Calculated properties

Na$_2$TiTeO$_6$ (space group R3)
functional: derived from HSE06, and from the Bethe-Salpeter equation (on r²SCAN's bands, from G0W0's gap), with any spin-orbit correction
optical gap (first bright exciton, SOC-corrected): 4.21 eV